Computed values

When ScNbSi (space group P4/nmm, #129) is calculated with optB88-vdW, the unit-cell volume (6 atoms) is 111.3 Å³.

We ran r²SCAN on ordered Zn0.75Hg0.25S0.75Te0.125Se0.125 (space group Imm2, #44) and found that its cell volume V (32 atoms) is 721.0 Å³.